Calculated properties

compound; space group; case; functional; remark; workfunction [eV]
(0001)-oriented TaRh3 surface; No. 194; slab thickness = 11.0 Å; WC; -; 4.99
(001)-oriented Pt2AuAl surface; No. 123; terminated by Pt over Al; r²SCAN; -; 5.37
(101)-oriented Mg7Zr surface; No. 139; terminated by Mg over Mg, Mg and Zr; r²SCAN; -; 3.67
(110)-oriented MnFe3PtNi3 surface; No. 99; slab thickness = 7.3 Å; GGA-PBEsol; -; 4.77
(100)-oriented RuNbO4 surface; No. 109; terminated by O over O and Ru2Nb2O4; r²SCAN; -; 5.87
(100)-oriented NbCoRuZn surface; No. 216; terminated by NbZn over CoRu; r²SCAN; -; 3.75
(11-21)-oriented SrPt3Al2 surface; No. 191; terminated by SrPt2Al2 over Pt; r²SCAN; -; 3.83
(100)-oriented Cs2Bi2O5 surface; No. 74; -; r²SCAN; -; 4.84
CaSc4Zn5; P4/mmm; (101) surface, 9.9 Å film; GGA-PBEsol; -; 3.47
(120)-oriented Sr5In2Bi6 surface; No. 55; terminated by Sr over SrBi; r2SCAN+rVV10; -; 3.29
(10-11)-oriented TiPdAl surface; No. 194; terminated by Pd over Ti; r²SCAN; -; 4.15
(20-1)-oriented trivanadium tetrasulfide surface; No. 12; terminated by S over VS; r²SCAN; -; 4.87
(100)-oriented CsK2Au2 surface; No. 36; slab thickness = 5.1 Å; GGA-PBEsol; -; 1.77
CaNi3; R-3m; (0001) surface, ending in Ni over Ca; r²SCAN; -; 3.27
Ni3InAl2; P4/mmm; (110) surface, 4.1 Å film; GGA-PBEsol; -; 4.68
(100)-oriented W2P3 surface; No. 12; slab thickness = 10.4 Å; r2SCAN+D3(BJ)-ATM+SOC; -; 5.45
(001)-oriented Ga2Al surface; No. 123; slab thickness = 18.4 Å; PBEsol+SOC; -; 4.29
(001)-oriented PdHg surface; No. 198; slab thickness = 13.0 Å; WC; -; 3.73
(110)-oriented Y4RhAl surface; No. 216; terminated by Y6Rh2Al2 over Al; r²SCAN; -; 3.14
Mg2Zn2Al; -; (100) film, about 13 Å thick (on the ordered crystal's own axes), with Pb for the outermost Mg; HSE; -; 3.97
(110)-oriented Co4ZnGa3 surface; No. 123; slab thickness = 6.0 Å; r²SCAN; doubtful; 4.57
Sc2RuPd; P4/mmm; (110) surface, 9.1 Å film; GGA-PBEsol; -; 4.03
(110)-oriented ordered Hf0.5Zr0.375Ti0.125 surface; No. 31; slab thickness = 10.6 Å; r²SCAN; -; 3.58
(001)-oriented ordered TiGe0.5Si0.5 surface; No. 38; terminated by Ti over Ge; r²SCAN; -; 3.44